DFT results

LDA predicts that InAlO3 [P21/m] has a conventional cell volume of 121.8 Å³, a number of formula units Z of 2 and a volume per atom of 12.18 Å³.
r²SCAN+rVV10 predicts that Na4Sc3VTe8 [#166] has a conventional cell volume (hexagonal axes) of 1337 Å³ and a number of atoms in the cell of 48.